Compound  Space group  Functional  Result
Mo5NiP2  Fmmm  r2SCAN+rVV10  volume of the unit cell (Z = 8) 873.0 Å³
K2HfH6  P-62m  WC  unit cell volume (Z = 1) 110.1 Å³
rhombohedral Mg2LaSbO6  R3  DFT-PBEsol  cell volume V (hexagonal axes, Z = 3) 363.7 Å³
tetragonal niobium monophosphide  I4_1md  DFT-PBEsol  volume of the unit cell 124.3 Å³; number of formula units Z 4
cubic platinum(IV) selenide  Pa-3  MACE-MPA-0 (machine-learned potential)  volume of the unit cell 239.7 Å³; number of formula units Z 4
trigonal ZrSeTe  P3m1  r2SCAN+D3(BJ)  cell volume V 84.73 Å³; number of formula units Z 1; volume per atom 28.24 Å³
KNaTeO4  Pmc21  DFT (r2SCAN)  volume of the unit cell (14 atoms) 205.4 Å³
orthorhombic Pu2O(PO4)2  Cmce  DFT (r2SCAN)  cell volume 800.3 Å³; number of formula units Z 4